Calculated properties

rev-vdW-DF2 predicts that a 2D form of BN (P-6m2, #187) (N = 2 layers) has a cleaving energy of 0.39 J/m^2.